Computed values

[HSE06] UAl2 (space group Fd-3m) (remark: doubtful): unit cell volume = 465.6 Å³, number of atoms in the cell = 24
[PET-OMat-S (machine-learned potential)] lithium chloride (space group P6₃mc): volume of the unit cell = 83.57 Å³, number of atoms in the cell = 4
[HSE06] MgZn3S2Se2 (space group Pmm2): volume of the conventional unit cell = 177.8 Å³, number of atoms in the cell = 8
[r2SCAN] Os₃B (space group R-3c): cell volume V (hexagonal axes) = 301.4 Å³, number of formula units Z = 6
[r²SCAN+U] W₃O₈ (space group P2/c): unit cell volume = 268.4 Å³, number of formula units Z = 2, volume per atom = 12.20 Å³
[PET-OMat-S (machine-learned potential)] CoNi₅Al₉ (space group R3): cell volume (hexagonal axes, 45 atoms) = 620.5 Å³, volume per atom = 13.79 Å³
[r²SCAN+U] Sr2MnNF5 (space group C2/m): unit cell volume (36 atoms) = 462.2 Å³
[r2SCAN] Mg₆Sn₂N (space group Fm-3m): unit cell volume (36 atoms) = 686.2 Å³
[LDA] strontium carbonate (space group P2₁/m): cell volume V (10 atoms) = 124.5 Å³
[rev-vdW-DF2] SnHfO₃ (space group R-3): unit cell volume (hexagonal axes) = 517.3 Å³, number of formula units Z = 6
[PET-OMat-S (machine-learned potential)] La2GaAlO6 (space group P4/mmm): cell volume V = 115.4 Å³, number of atoms in the cell = 10, volume per atom = 11.54 Å³
[revPBE+D3] wurtzite zinc monosulfide (space group P6₃mc): unit cell volume = 78.63 Å³, number of atoms in the cell = 4
[r2SCAN] Pa₂Pt₅In₄ (space group R3m): unit cell volume (hexagonal axes) = 690.7 Å³, number of atoms in the cell = 33
[r2SCAN] TiFeSb (space group F-43m): cell volume V (Z = 4) = 215.8 Å³
[r2SCAN] V₆AlSn (space group Amm2): unit cell volume = 230.9 Å³, number of atoms in the cell = 16
[r²SCAN+rVV10] K3BP2 (space group C2/c): unit cell volume = 679.7 Å³, number of atoms in the cell = 24, volume per atom = 28.32 Å³